Calculated properties

1. LiFePO4 in Pnma: vdW-DF2 cell volume V (28 atoms) 308.0 Å³
2. Na$_{6}$ZrO$_{5}$ in I4mm, No. 107: HSE06 hybrid DFT volume of the conventional unit cell (24 atoms) 319.0 Å³
3. Ca$_{4}$SnGeP$_{4}$ in Cm, No. 8: PET-MAD-S 1.6 (machine-learned potential) unit-cell volume 470.5 Å³, number of formula units Z 2, volume per atom 23.53 Å³
4. Pr$_{3}$HfSb$_{5}$ in P6$_{3}$/mcm, No. 193: r2SCAN meta-GGA cell volume V 505.3 Å³, number of formula units Z 2
5. Pd$_{2}$PtAu in P4/mmm, No. 123: r2SCAN+rVV10 cell volume 62.03 Å³, number of atoms in the cell 4
6. MoNi4P in P21/m: r2SCAN meta-GGA cell volume 135.7 Å³, number of formula units Z 2
7. LaYSi$_{2}$Te$_{6}$ in R3, No. 146: r2SCAN+rVV10 volume of the conventional unit cell (hexagonal axes) 1037 Å³, number of formula units Z 3
8. SbAl$_{2}$NAs$_{2}$ in Imm2, No. 44: GAM unit cell volume 255.7 Å³, number of formula units Z 2